Q: What does r2SCAN+rVV10 give for Zr2S3Se (P3m1, no. 156)?
A: The volume of the unit cell is 140.8 Å³, the number of atoms in the cell is 6 and the volume per atom is 23.47 Å³.

Task: estimate the r2SCAN+rVV10 result for SrBaGe4As4 (P2/m, no. 10).
Answer: volume of the unit cell 244.7 Å³ and number of formula units Z 1

Task: estimate the r2SCAN meta-GGA result for Ba2SrO2(O2) (P4/nmm).
Answer: unit-cell volume (14 atoms) 255.5 Å³

Task: estimate the SCAN result for Ag (Fm-3m).
Answer: cell volume V 67.76 Å³ and number of atoms in the cell 4

Q: What does MACE-MPA-0 (machine-learned potential) give for VTi3C2P2 (P-3m1, no. 164)?
A: The unit cell volume is 193.5 Å³ and the number of formula units Z is 2.

Q: What does SevenNet-0 (machine-learned potential) give for TiTaAl2 (Cmmm)?
A: The unit-cell volume is 131.8 Å³ and the number of atoms in the cell is 8.

Q: What does r2SCAN meta-GGA give for SmLaSiO5 (P-1, no. 2)?
A: The cell volume V (Z = 2) is 224.2 Å³.

Task: estimate the r2SCAN+D4 result for SBr2 (Pnn2).
Answer: volume of the unit cell (6 atoms) 186.1 Å³